DFT results

* Ba2O10Ru3 (C2/m, no. 12): DFT-r2SCAN E_hull 24 meV per atom, cohesive energy (E_coh) 5.13 eV atom⁻¹, density of states at the Fermi energy 0.32 per eV per atom, bare linear specific-heat coefficient γb 11.4 mJ/(mol K²), crystal density 6.29 g/cm^3